[r²SCAN] La4Si2O7S3 in I41/amd, at 600 K: Λ_median of heat-carrying phonons = 11 nm, median speed of heat-carrying phonons = 2.7 km s⁻¹, median relaxation time τ of the heat carriers = 3.0 ps
[r2SCAN + SOC] Cu2HgGeSe2S2 in C2 (remark: The undoped crystal's own electrons and holes change the coefficient by 10 μV/K or more up to 10¹⁹ per cm³ at 300 K, up to 10²⁰ at 600 K and up to 10²⁰ at 900 K, and the second set's often at heavier doping and lower temperature too. Those values, of which some even have their sign reversed, hang on the gap, and on giving electrons and holes the same relaxation time. r2SCAN usually makes a gap too narrow. HSE06 gives these bands a gap of 0.74 eV): σ/τ (undoped, best-conducting axis, 300 K) = 0.35 ×10¹⁸ per Ω m s, σ/τ (undoped, best-conducting axis, 600 K) = 1.4 ×10¹⁸ per Ω m s, σ/τ (undoped, best-conducting axis, 900 K) = 2.9 ×10¹⁸ per Ω m s, undoped electrical conductivity over relaxation time along the second principal axis at 300 K = 0.24 ×10¹⁸ per Ω m s, undoped electrical conductivity over relaxation time along the second principal axis at 600 K = 1.1 ×10¹⁸ per Ω m s, undoped electrical conductivity over relaxation time along the second principal axis at 900 K = 2.6 ×10¹⁸ per Ω m s
[r2SCAN+rVV10] Ba5CaTe6 in #12: vibrational Helmholtz energy A_vib at 50 K = 14 meV/atom, vibrational Helmholtz energy A_vib at 100 K = 6 meV/atom, vibrational Helmholtz energy A_vib at 200 K = -27 meV/atom, vibrational Helmholtz energy A_vib at 298 K = -71 meV/atom, vibrational Helmholtz energy A_vib at 600 K = -253 meV/atom, vibrational Helmholtz energy A_vib at 1000 K = -555 meV/atom
[r²SCAN] NaB(OH)4 in #19: vibrational frequency with the highest IR intensity = 3301 cm⁻¹, intensity of the strongest IR band = 1573 km/mol, total infrared absorption intensity = 7487 km/mol, ωLO,max = 3752 cm⁻¹